rocksalt RbI (Fm3̄m) | MS2 | unit cell volume (Z = 4) 407.8 Å³
K₂TlTaSe₄ (I4̄2m) | r²SCAN | unit cell volume (16 atoms) 515.0 Å³
Ti8MgCd3 (C2/m) | HSE | unit cell volume (24 atoms) 439.1 Å³
RbFeMo₂O₈ (P3̄m1) | r2SCAN+D4 | unit cell volume 206.5 Å³ | number of atoms in the cell 12 | volume per atom 17.21 Å³
Hg3TeI4 (R3c) | r²SCAN | unit cell volume (hexagonal axes) 2160 Å³ | number of atoms in the cell 48
Sr2CdAlBi4 (I-4m2) | GGA-PBE | unit cell volume 505.2 Å³ | number of formula units Z 2
Hg₇Ga₁₁Ge₇P₂₅ (P1) | r²SCAN | unit cell volume (50 atoms) 1070 Å³ | volume per atom 21.39 Å³
Sr₃CuSbTe₂ (P6₃/mmc) | r2SCAN+rVV10 | unit cell volume 446.0 Å³ | number of formula units Z 2 | volume per atom 31.86 Å³
Hf₃SnH (Pm3̄m) | DFT-LDA | unit cell volume (5 atoms) 82.20 Å³ | volume per atom 16.44 Å³
L12 Pt₃In | DFT-LDA | unit cell volume 62.71 Å³ | number of formula units Z 1 | volume per atom 15.68 Å³
B2 TiRh | WC | unit cell volume (2 atoms) 29.27 Å³
SbGaN₂ (R3̄m) | GGA-PBEsol | unit cell volume (hexagonal axes) 146.9 Å³ | number of atoms in the cell 12
LiMgAl₄V₆O₁₆ (R3̄m) | r²SCAN | unit cell volume (hexagonal axes, 84 atoms) 823.2 Å³ | volume per atom 9.800 Å³
CoZn₂O₃ (Cm) | rigid-ion Morse (force field) | unit cell volume 141.3 Å³ | number of formula units Z 2
AlBO₃ (P2₁/c) | r²SCAN | unit cell volume 308.8 Å³ | number of atoms in the cell 40 | volume per atom 7.720 Å³
Co3NiSi8 (R-3m) | MACE-MPA-0 (machine-learned potential) | unit cell volume (hexagonal axes, Z = 3) 469.9 Å³
YZn₂Ga₂ (P4/nmm) | r²SCAN | unit cell volume (10 atoms) 179.0 Å³
MnCu₄Sn (F4̄3m) | r²SCAN | unit cell volume 332.2 Å³ | number of atoms in the cell 24
Zr2IrPtGaAl (Amm2) | GGA-PBEsol (remark: doubtful: it relaxed to a cell whose proportions differ from the given one's by over 8%) | unit cell volume (Z = 2) 198.7 Å³
Tl₂BiSbTe₄ (C2/m) | PET-MAD-S 1.6 (machine-learned potential) | unit cell volume (16 atoms) 559.4 Å³ | volume per atom 34.96 Å³
CaGa₂S₂Te₂ (C2) | PET-OMAD-S+D3(BJ) (machine-learned potential) | unit cell volume (Z = 2) 369.5 Å³
Mg₈Al₁₆Ge₈PN₃₁ (Cm) | r2SCANh | unit cell volume 1434 Å³ | number of formula units Z 2
RbAgH₂Br₄ (I222) | GGA-PBEsol | unit cell volume (Z = 2) 433.5 Å³
TaNi (P4/nmm) | DFT-LDA | unit cell volume (4 atoms) 55.08 Å³ | volume per atom 13.77 Å³